Crystal & Symmetry & Method & Result \\
\hline
NaLiNi2Ge2 & P4mm & PBEsol & ρph(300 K) along the most conductive axis 27.61 micro-ohm cm; maximum-to-minimum directional resistivity ratio 22.59; 300 K nanowire resistivity for a square cross section 8 nm on a side 37.1 micro-ohm cm \\
ScAu2 & I4/mmm & PBEsol & ρph(300 K) along the most conductive axis 9.21 micro-ohm cm; maximum-to-minimum directional resistivity ratio 1.19; phonon-limited electrical resistivity at 77 K from the Ziman formula 1.80 micro-ohm cm; temperature coefficient of the phonon-limited resistivity at room temperature 0.35 % per K; τ_Drude(300 K) 24.2 fs; DFT-PBEsol intraband plasma frequency 4.56 eV \\